First-principles data

[SevenNet-0+D3(BJ) (machine-learned potential)] LaZr2NbO8 (space group I-4, tetragonal): volume of the unit cell (24 atoms) = 302.0 Å³, volume per atom = 12.58 Å³
[DFT-PBEsol] HgZnSnS4 (space group I-4, tetragonal): volume of the unit cell = 332.3 Å³, number of formula units Z = 2
[DFT (r2SCAN)] FeBAs (space group Cmcm): volume of the unit cell = 151.8 Å³, number of formula units Z = 4
[PET-OMAD-S (machine-learned potential)] Ta2WMo2C5 (space group P3m1, trigonal): volume of the unit cell (Z = 1) = 106.4 Å³
[DFT (r2SCAN)] HgMg5S4Se2 (space group Cm, monoclinic): volume of the unit cell (Z = 2) = 584.2 Å³
[MS2] TiGe (space group F-43m, cubic): volume of the unit cell (Z = 4) = 194.4 Å³, volume per atom = 24.30 Å³
[DFT (r2SCAN)] LiCa2NiN2 (space group Pmmm, orthorhombic): volume of the unit cell = 90.84 Å³, number of formula units Z = 1
[PET-OMat-S (machine-learned potential)] strontium aluminum tantalate (Sr2AlTaO6) (space group I4/m, tetragonal): volume of the unit cell (Z = 2) = 242.9 Å³
[r2SCAN+U] CuNi2Mn3(PO4)6 (space group P1, triclinic): volume of the unit cell = 409.7 Å³, number of formula units Z = 1
[hybrid DFT (HSE06)] In2GaBSb2P2 (space group Pmm2, orthorhombic): volume of the unit cell = 194.1 Å³, number of atoms in the cell = 8, volume per atom = 24.27 Å³
[DFT (r2SCAN)] Bi2O2Te (space group I4/mmm): volume of the unit cell (10 atoms) = 203.5 Å³, volume per atom = 20.35 Å³
[SevenNet-0 (machine-learned potential)] Pd2AgZn6 (space group P-62m): volume of the unit cell = 138.7 Å³, number of atoms in the cell = 9
[PET-OMAD-S (machine-learned potential)] Nb2Ti3C5 (space group C2/m, monoclinic): volume of the unit cell = 207.0 Å³, number of formula units Z = 2
[DFT-PBE] Tb5Co2Pb (space group I4/mcm, tetragonal): volume of the unit cell = 801.6 Å³, number of atoms in the cell = 32
[DFT (LDA)] PbMgSn2Te4 (space group Cmmm, orthorhombic): volume of the unit cell (Z = 2) = 480.0 Å³
[r2SCAN+rVV10] Th4Ge3Bi (space group Cmcm, orthorhombic): volume of the unit cell = 882.6 Å³, number of formula units Z = 4